Calculated properties

Task: estimate the MACE-MPA-0 (machine-learned potential) result for NbNi7 (space group Fm-3m).
Answer: unit cell volume (Z = 4) 376.6 Å³